1. Sr2MgAg3 intermetallic (space group Cm): r2SCAN meta-GGA ρλ along the worst axis 21.5 ×10⁻¹⁶ Ω m²